Simulation summary

AgBiTe2 (silver bismuth ditelluride) (R-3m), electrons; r2SCAN with spin–orbit coupling (remark: The undoped crystal's own electrons and holes change the coefficient by 10 μV/K or more up to 10²⁰ per cm³ at 300 K, up to 10²⁰ at 600 K and up to 10²⁰ at 900 K, and the second set's often at heavier doping and lower temperature too. Those values, of which some even have their sign reversed, hang on the overlap, and on giving electrons and holes the same relaxation time. r2SCAN can close a real gap. HSE06 gives these bands a gap of 0.15 eV); Seebeck coefficient S at T = 300 K and doping concentration 1e+18 cm⁻³: 17 μV K⁻¹; Seebeck coefficient S at T = 300 K and doping concentration 1e+19 cm⁻³: -7 μV K⁻¹; Seebeck coefficient S at T = 300 K and doping concentration 1e+20 cm⁻³: -98 μV K⁻¹; Seebeck coefficient S at T = 300 K and doping concentration 1e+21 cm⁻³: -38 μV K⁻¹
TaMnCoAl (F-43m), holes; r2SCAN with spin–orbit coupling (remark: The undoped crystal's own electrons and holes change the coefficient by 10 μV/K or more up to 10¹⁹ per cm³ at 600 K and up to 10²⁰ at 900 K, and the second set's often at heavier doping and lower temperature too. Those values hang on the gap, and on giving electrons and holes the same relaxation time. HSE06 gives these bands a gap of 1.33 eV); Seebeck coefficient S at T = 300 K and doping concentration 1e+18 cm⁻³: 563 μV K⁻¹; Seebeck coefficient S at T = 300 K and doping concentration 1e+19 cm⁻³: 371 μV K⁻¹; Seebeck coefficient S at T = 300 K and doping concentration 1e+20 cm⁻³: 204 μV K⁻¹; Seebeck coefficient S at T = 300 K and doping concentration 1e+21 cm⁻³: 79 μV K⁻¹
Na2HPO4 (dibasic sodium phosphate) (P21/c), electrons; HSE06 with spin–orbit coupling; Seebeck coefficient S at T = 300 K and doping concentration 1e+18 cm⁻³: -404 μV K⁻¹; Seebeck coefficient S at T = 300 K and doping concentration 1e+19 cm⁻³: -214 μV K⁻¹; Seebeck coefficient S at T = 300 K and doping concentration 1e+20 cm⁻³: -69 μV K⁻¹
MgSb4Se7 (C2/m), electrons; r2SCAN with spin–orbit coupling (remark: The undoped crystal's own electrons and holes change the coefficient by 10 μV/K or more up to 10¹⁸ per cm³ at 600 K and up to 10¹⁹ at 900 K, and the second set's often at heavier doping and lower temperature too. Those values hang on the gap, and on giving electrons and holes the same relaxation time. r2SCAN usually makes a gap too narrow. HSE06 gives these bands a gap of 0.57 eV); Seebeck coefficient S at T = 300 K and doping concentration 1e+18 cm⁻³: -278 μV K⁻¹; Seebeck coefficient S at T = 300 K and doping concentration 1e+19 cm⁻³: -126 μV K⁻¹; Seebeck coefficient S at T = 300 K and doping concentration 1e+20 cm⁻³: -43 μV K⁻¹
Ba2Sr(PO4)2 (R-3m), holes; r2SCAN with spin–orbit coupling; Seebeck coefficient S at T = 300 K and doping concentration 1e+18 cm⁻³: 683 μV K⁻¹; Seebeck coefficient S at T = 300 K and doping concentration 1e+19 cm⁻³: 486 μV K⁻¹; Seebeck coefficient S at T = 300 K and doping concentration 1e+20 cm⁻³: 293 μV K⁻¹; Seebeck coefficient S at T = 300 K and doping concentration 1e+21 cm⁻³: 126 μV K⁻¹
Cu2ZnSnSe3S (Cm), holes; r2SCAN with spin–orbit coupling (remark: The undoped crystal's own electrons and holes change the coefficient by 10 μV/K or more up to 10¹⁹ per cm³ at 300 K, up to 10²⁰ at 600 K and up to 10²⁰ at 900 K, and the second set's often at heavier doping and lower temperature too. Those values, of which some even have their sign reversed, hang on the gap, and on giving electrons and holes the same relaxation time. r2SCAN usually makes a gap too narrow. HSE06 gives these bands a gap of 0.68 eV); Seebeck coefficient S at T = 300 K and doping concentration 1e+18 cm⁻³: -21 μV K⁻¹; Seebeck coefficient S at T = 300 K and doping concentration 1e+19 cm⁻³: 237 μV K⁻¹; Seebeck coefficient S at T = 300 K and doping concentration 1e+20 cm⁻³: 162 μV K⁻¹; Seebeck coefficient S at T = 300 K and doping concentration 1e+21 cm⁻³: 64 μV K⁻¹
Er2O2(CN2) (P-3m1), electrons; r2SCAN with spin–orbit coupling; Seebeck coefficient S at T = 300 K and doping concentration 1e+18 cm⁻³: -451 μV K⁻¹; Seebeck coefficient S at T = 300 K and doping concentration 1e+19 cm⁻³: -258 μV K⁻¹; Seebeck coefficient S at T = 300 K and doping concentration 1e+20 cm⁻³: -97 μV K⁻¹; Seebeck coefficient S at T = 300 K and doping concentration 1e+21 cm⁻³: -38 μV K⁻¹
PbSb2O6 (lead metaantimonate) (P-31m), electrons; r2SCAN with spin–orbit coupling; Seebeck coefficient S at T = 300 K and doping concentration 1e+18 cm⁻³: -382 μV K⁻¹; Seebeck coefficient S at T = 300 K and doping concentration 1e+19 cm⁻³: -193 μV K⁻¹; Seebeck coefficient S at T = 300 K and doping concentration 1e+20 cm⁻³: -60 μV K⁻¹